{"compound": "LiNi4Al3", "space_group": "P4/mmm", "method": "DFT (r2SCAN)", "volume of the conventional unit cell [Å³]": 92.08, "number of atoms in the cell": 8, "volume per atom [Å³]": 11.51}
{"compound": "La2Ag3Ga", "space_group": "Cm", "method": "DFT (r2SCAN)", "volume of the conventional unit cell [Å³]": 288.1, "number of atoms in the cell": 12, "volume per atom [Å³]": 24.01}
{"compound": "HfTiO4", "space_group": "P-421m", "method": "DFT-PBEsol", "volume of the conventional unit cell [Å³]": 136.7, "number of atoms in the cell": 12}
{"compound": "Ru4RhAl5", "space_group": "P4/m", "method": "SevenNet-l3i5 (machine-learned potential)", "volume of the conventional unit cell (10 atoms) [Å³]": 135.0, "volume per atom [Å³]": 13.50}